Within DFT-r2SCAN, Al$_2$Pd$_3$Sc$_3$ (P6$_3$/mcm) is found to have a Sc-site V$_{zz}$ of 1.11 ×10²¹ V/m², a Sc-site field-gradient asymmetry parameter of 0.44, a Sc quadrupolar coupling constant C$_Q$ (absolute value) of 5.90 MHz, a highest zero-field quadrupole resonance frequency of the Sc nuclei of 1.24 MHz, a Pd-site V$_{zz}$ of 9.49 ×10²¹ V/m² and a Pd-site field-gradient asymmetry parameter of 0.27.

Within r2SCAN with HSE06 band edges, the Pd$_{\mathrm{i}}$ defect in cubic Y$_2$O$_3$ (remark: further charges may be stable) is found to have a (1+/0) donor level above the valence band of 2.87 eV, a (1+/0) donor level below the conduction band of 2.78 eV, a (0/2-) transition level above the valence band of 5.18 eV and a (0/2-) transition level below the conduction band of 0.47 eV.